Computed values

- orthorhombic CoCs₂O₃ (No. 63): DFT-r2SCAN magnetic moment per formula unit 0.00 μB